tetragonal Au12WMg3 in P4/mmm / DFT (r2SCAN) / volume 17.3 Å3/atom
monoclinic ThCaCs2Te4 in P2/m, 300 K / r2SCAN+rVV10 / phonon frequency below which 50% of the heat is carried 32 1/cm / phonon frequency below which 90% of the heat is carried 71 1/cm
monoclinic Ba2Sc2B4O11 in C2/c, N dopant on an O site (NO), crystallographic site 4e at (0, 0.58, 0.25), synthesis conditions most favoring the defect / r2SCAN with HSE06 band edges / ΔEf(q = +1) with the Fermi energy at the VBM 1.72 eV / ΔEf(q = 0) with the Fermi energy at the VBM 2.26 eV / ΔEf(q = -1) with the Fermi energy at the VBM 4.38 eV
cubic InCuRhMg in F-43m / DFT (r2SCAN) / real part of the relative permittivity at 633 nm -5.0 / imaginary dielectric function ε2(633 nm) 8.3